Simulation summary

According to PET-MAD-S 1.6 (machine-learned potential), W$_{2}$VCN$_{2}$ (space group Cm) has a conventional cell volume of 117.4 Å³, a number of formula units Z of 2 and a volume per atom of 9.787 Å³.

According to GGA-PBEsol, BaScPdCd (space group R3m) has a conventional cell volume (hexagonal axes) of 337.4 Å³ and a number of atoms in the cell of 12.

According to r²SCAN, tantalum oxide nitride (space group C2/m) has a conventional cell volume of 322.6 Å³ and a number of atoms in the cell of 24.

At the rVV10 level, xenotime-type lutetium(III) phosphate shows a conventional cell volume (24 atoms) of 284.2 Å³.

At the r²SCAN level, PtLaGe$_{3}$ (space group P2/m) shows a conventional cell volume (Z = 2) of 210.3 Å³.

At the GGA-PBEsol level, CoNb (space group Pnma) shows a conventional cell volume of 110.9 Å³ and a number of formula units Z of 4.

According to vdW-DF3-opt1, Ag$_{5}$ZrSc$_{4}$ (space group P4/mmm) has a conventional cell volume (10 atoms) of 194.1 Å³.

At the r²SCAN+U+rVV10 level, Mn$_{2}$Rb$_{3}$I$_{2}$Cl$_{5}$ (space group I4/mmm) shows a conventional cell volume (24 atoms) of 718.8 Å³.

At the GGA-PBEsol level, W$_{2}$ScSi$_{2}$ (space group P4/mbm) shows a conventional cell volume (Z = 2) of 151.1 Å³.

According to GGA-PBEsol, PtK$_{4}$P$_{2}$S$_{8}$ (space group P-1) has a conventional cell volume (15 atoms) of 387.1 Å³ and a volume per atom of 25.81 Å³.

At the r²SCAN+D3(BJ)-ATM level, Sc$_{5}$As$_{4}$Se (space group I4/m) shows a conventional cell volume of 403.9 Å³, a number of formula units Z of 2 and a volume per atom of 20.20 Å³.

At the PBE+U level, LiCrVO4F (space group P-1) shows a conventional cell volume of 193.8 Å³ and a number of formula units Z of 2.